Calculated properties

## AgZn$_2$InTe$_4$ (silver zinc indium telluride) (I$\bar{4}$2m, No. 121)
r2SCAN+rVV10 results
formation energy: -0.4 eV atom⁻¹

## Ba$_3$SnBr$_2$ (barium tin bromide) (Immm, No. 71)
DFT (r2SCAN) results
formation energy: -1.7 eV atom⁻¹

## Sb$_3$SeBr$_4$Cl$_3$ (P3m1, No. 156)
r2SCAN+rVV10 results
formation energy: -0.7 eV atom⁻¹

## NiMnTeO$_6$ (P4$_2$nm, No. 102)
r2SCAN+U results
formation energy: -1.4 eV atom⁻¹